Simulation summary

DFT-r2SCAN gives MgTiNb2 in Pm a unit cell volume (Z = 20) of 1506 Å³ and a volume per atom of 18.82 Å³.
DFT-r2SCAN predicts that Sc2Au2CdCu in I4/mmm has a unit cell volume (24 atoms) of 433.2 Å³.
DFT-r2SCAN predicts that Heusler Ni2TiGa in Fm-3m has a unit cell volume (16 atoms) of 198.4 Å³.
EAM (force field) predicts that CuAg3 in Pm-3m has a unit cell volume of 63.21 Å³ and a number of atoms in the cell of 4.
DFT-PBEsol gives HgMn2GeO6 in R3 a unit cell volume (hexagonal axes) of 325.1 Å³, a number of atoms in the cell of 30 and a volume per atom of 10.84 Å³.
DFT-r2SCAN predicts that LiSn4Se8 in C2/m has a unit cell volume of 686.9 Å³, a number of formula units Z of 2 and a volume per atom of 26.42 Å³.
DFT (LDA) gives ZrTe5 in Cmcm a unit cell volume of 776.8 Å³ and a number of atoms in the cell of 24.
DFT-HSE06 gives SrTiN2 in P4/nmm a unit cell volume (Z = 2) of 115.0 Å³.
DFT-r2SCAN gives Hf2NbAl in Cmcm a unit cell volume (Z = 4) of 308.7 Å³.
DFT-PBEsol gives Ga2O3 in Ia-3 a unit cell volume of 801.3 Å³ and a number of formula units Z of 16.
DFT-r2SCAN predicts that Re2H in P-3m1 has a unit cell volume (3 atoms) of 31.05 Å³.
DFT-r2SCAN predicts that Sc4HfAl3 in P4/mmm has a unit cell volume of 162.1 Å³ and a number of atoms in the cell of 8.
DFT-PBE gives Pd4HfSi in Pmmn a unit cell volume of 189.6 Å³, a number of formula units Z of 2 and a volume per atom of 15.80 Å³.
AM05 gives ScRu6P4 in P-6m2 a unit cell volume (11 atoms) of 146.9 Å³.
r²SCAN+rVV10 predicts that ordered YSBr0.5Cl0.5 in Pmm2 has a unit cell volume (6 atoms) of 166.4 Å³.
DFT-HSE06 gives NaReO4 in Cmcm a unit cell volume (Z = 4) of 416.4 Å³.
DFT-PBEsol gives K4SnO4 in P-1 a unit cell volume (18 atoms) of 358.7 Å³ and a volume per atom of 19.93 Å³.
DFT-PBEsol gives Ni3CoPt4 in C2/m a unit cell volume (16 atoms) of 205.8 Å³.
r²SCAN+rVV10 predicts that Rb6I3Cl in R-3c has a unit cell volume (hexagonal axes) of 2965 Å³ and a number of formula units Z of 6.
MS1 predicts that Mg3BN3 in P4/mmm has a unit cell volume of 74.88 Å³ and a number of atoms in the cell of 7.
r²SCAN+rVV10 predicts that YSiTe3 in R-3 has a unit cell volume (hexagonal axes, 30 atoms) of 993.6 Å³.
optB86b-vdW predicts that ZnSO4·7H2O in P2_12_12_1 has a unit cell volume (Z = 4) of 946.1 Å³ and a volume per atom of 8.760 Å³.
DFT-PBEsol predicts that TaSn2 in P6_222 has a unit cell volume of 181.8 Å³ and a number of atoms in the cell of 9.
MACE-MPA-0 (machine-learned potential) predicts that rhombohedral PbZrO3 in R3m has a unit cell volume (hexagonal axes, 15 atoms) of 230.2 Å³.
DFT-r2SCAN gives MgSn3 in P4/mmm a unit cell volume of 101.8 Å³, a number of formula units Z of 1 and a volume per atom of 25.44 Å³.
DFT-HSE06 predicts that AgZn3AuO5 in Cm has a unit cell volume (Z = 2) of 263.2 Å³.
DFT-PBEsol gives TiIn in Pnma a unit cell volume (Z = 4) of 149.6 Å³.
r²SCAN+rVV10 gives Zr3N3I2 in Immm a unit cell volume (Z = 2) of 332.0 Å³.
DFT-r2SCAN predicts that KV2O4(IO3)3 in Ima2 has a unit cell volume of 1148 Å³ and a number of atoms in the cell of 76.
r²SCAN+U+rVV10 predicts that Hg3MnS2F6 in P-3m1 has a unit cell volume (12 atoms) of 212.0 Å³ and a volume per atom of 17.67 Å³.
DFT-r2SCAN gives Cd4Zn6Te3SSe6 in Pm a unit cell volume of 528.9 Å³ and a number of formula units Z of 1.
SevenNet-0 (machine-learned potential) gives FePt3Ga in C2/c a unit cell volume (Z = 4) of 295.5 Å³.